Simulation summary

[LDA] tetragonal Sr₂SnNbO₆ in P4/mmm: unit cell volume (10 atoms) = 129.7 Å³, volume per atom = 12.97 Å³
[PBE+U] Rb2Ni3GeF12 in R-3m: volume of the conventional unit cell (hexagonal axes, 54 atoms) = 835.4 Å³
[PBEsol] chalcopyrite cadmium tin phosphide in I-42d: volume of the conventional unit cell (16 atoms) = 400.8 Å³, volume per atom = 25.05 Å³
[PET-MAD-S 1.6 (machine-learned potential)] orthorhombic SnSi₇ in Pmm2: unit-cell volume = 174.0 Å³, number of atoms in the cell = 8
[r2SCAN] cubic DyMgNi₄ in F-43m: conventional cell volume (24 atoms) = 331.4 Å³
[r2SCAN] monoclinic Sr₃CaPd₄Cu₂Ge₆ in Cm: cell volume V = 657.9 Å³, number of atoms in the cell = 32, volume per atom = 20.56 Å³
[PBEsol] cubic Au₃NbSe₄ in P-43m: volume of the unit cell (8 atoms) = 221.5 Å³, volume per atom = 27.68 Å³
[EAM (force field)] trigonal Fe₃Co₁₀Pt in P3m1: volume of the conventional unit cell = 160.2 Å³, number of atoms in the cell = 14, volume per atom = 11.44 Å³
[r2SCAN] trigonal LiZn₂ScS₄ in P-3m1: conventional cell volume = 151.8 Å³, number of formula units Z = 1
[SevenNet-0 (machine-learned potential)] monoclinic Ba₂Sc₂O₂Te₃ in C2/m: unit cell volume (18 atoms) = 486.7 Å³, volume per atom = 27.04 Å³
[r2SCAN+D3(BJ)-ATM] tetragonal MgScSi₂ in P4/mmm: cell volume V = 66.96 Å³, number of formula units Z = 1
[r2SCAN] orthorhombic Y₂BiSbO₈ in Cmmm: cell volume V = 332.1 Å³, number of formula units Z = 2